First-principles data

* TlRu11O44(IO3) (P1, no. 1): DFT-HSE06 calculated band gap including spin-orbit coupling 1.23 eV
* Rh3SnTe5 (P2/m, no. 10): DFT-HSE06 calculated band gap including spin-orbit coupling 0.00 eV
* Ti5MoIr4 (P4/mmm, no. 123): DFT-r2SCAN calculated band gap including spin-orbit coupling 0.00 eV
* Hf8Pd3Ag (P4/mmm): DFT-r2SCAN calculated band gap including spin-orbit coupling 0.00 eV